Calculated properties

We ran r2SCAN on tetragonal SrRh$_{2}$GeSi in P4/nmm, no. 129 and found that its resistivity times mean free path along worst axis is 67.6 ×10⁻¹⁶ Ω m².